{"compound": "YSc₂InN₄", "space_group": "I4̄m2", "method": "PET-OMAD-S (machine-learned potential)", "cell volume V [Å³]": 197.4, "number of atoms in the cell": 16, "volume per atom [Å³]": 12.34}
{"compound": "Ta", "space_group": "Fm3̄m", "method": "GGA-PBE", "cell volume V [Å³]": 75.34, "number of atoms in the cell": 4}
{"compound": "MnFePtNi₅", "space_group": "Imma", "method": "GGA-PBEsol", "cell volume V [Å³]": 365.1, "number of formula units Z": 4}
{"compound": "Nb₃MnFe₈", "space_group": "R3m", "method": "r²SCAN", "cell volume V (hexagonal axes, 36 atoms) [Å³]": 482.4}
{"compound": "MgZn₄SnO₆", "space_group": "P3m1", "method": "MACE-MPA-0 (machine-learned potential)", "cell volume V (12 atoms) [Å³]": 159.6}
{"compound": "Sn3P4", "space_group": "P-43m", "method": "r²SCAN", "cell volume V (7 atoms) [Å³]": 176.7, "volume per atom [Å³]": 25.25}
{"compound": "alpha-NiS", "space_group": "P63/mmc", "method": "PET-OMat-S (machine-learned potential)", "cell volume V [Å³]": 53.32, "number of formula units Z": 2}
{"compound": "wulfenite (PbMoO₄)", "method": "r2SCAN+rVV10", "cell volume V [Å³]": 352.6, "number of atoms in the cell": 24}
{"compound": "YZr₅O₉Se₂F", "space_group": "Pmm2", "method": "r²SCAN", "cell volume V [Å³]": 242.3, "number of formula units Z": 1}
{"compound": "LuScO₃", "space_group": "P6₃cm", "method": "r²SCAN", "cell volume V (30 atoms) [Å³]": 387.3, "volume per atom [Å³]": 12.91}
{"compound": "NaSr₄SiS₄", "space_group": "Pban", "method": "r²SCAN", "cell volume V (Z = 8) [Å³]": 2151}
{"compound": "MgZnIn", "space_group": "P6̄m2", "method": "PET-OMat-S (machine-learned potential)", "cell volume V [Å³]": 63.53, "number of formula units Z": 1}
{"compound": "SrZn₆", "space_group": "Pnma", "method": "r²SCAN", "cell volume V [Å³]": 485.5, "number of atoms in the cell": 28}
{"compound": "MgCd₃S₂Te₂", "space_group": "P3m1", "method": "r²SCAN", "cell volume V [Å³]": 236.8, "number of formula units Z": 1}
{"compound": "Rb₂PdSe₂", "space_group": "Immm", "method": "r2SCAN+rVV10", "cell volume V [Å³]": 288.2, "number of formula units Z": 2}
{"compound": "rock-salt TiN", "space_group": "Fm-3m", "method": "MACE-MPA-0 (machine-learned potential)", "cell volume V [Å³]": 76.22, "number of atoms in the cell": 8, "volume per atom [Å³]": 9.527}
{"compound": "LuUO₄", "space_group": "P4/mmm", "method": "r²SCAN", "cell volume V (6 atoms) [Å³]": 73.92}
{"compound": "Ti₄RhPd", "space_group": "P4/mmm", "method": "r²SCAN", "cell volume V (Z = 1) [Å³]": 93.42, "volume per atom [Å³]": 15.57}
{"compound": "Co2Pt2Ni3", "space_group": "Cmmm", "method": "GGA-PBEsol", "cell volume V [Å³]": 168.0, "number of atoms in the cell": 14, "volume per atom [Å³]": 12.00}
{"compound": "HfTa3Se5O3", "space_group": "Pmm2", "method": "GGA-PBEsol", "cell volume V (Z = 1) [Å³]": 231.0}
{"compound": "MoCu₃", "space_group": "Pmm2", "method": "r2SCAN+rVV10", "cell volume V [Å³]": 50.25, "number of atoms in the cell": 4}
{"compound": "SrPt₃P", "space_group": "P4mm", "method": "PET-MAD-S 1.6 (machine-learned potential)", "cell volume V [Å³]": 91.60, "number of formula units Z": 1}
{"compound": "KYS₂", "space_group": "P6₃mc", "method": "HSE", "cell volume V [Å³]": 208.6, "number of atoms in the cell": 8}
{"compound": "Li2BeSn", "space_group": "F-43m", "method": "DFT-LDA", "cell volume V (Z = 4) [Å³]": 222.2}